Al₃ZnBa in No. 119 by r2SCAN-L → unit cell volume 228.9 Å³, number of atoms in the cell 10
ordered Ba₀.₅Sr₀.₅Al₂O₄ in No. 1 by MS0 → unit cell volume 202.7 Å³, number of atoms in the cell 14
RbKCl₂F₂ in No. 63 by r2SCAN+D4 → unit cell volume 554.8 Å³, number of formula units Z 4
SiO2 in P212121 by HSE06 → unit cell volume 362.9 Å³, number of formula units Z 8, volume per atom 15.12 Å³